DFT results

1. AlAs(110) grown on Ca4Sb2O(001): r2SCAN+rVV10 with HSE06 band edges VBO (AlAs relative to Ca4Sb2O) -0.691 eV, CBO (AlAs relative to Ca4Sb2O) -0.0754 eV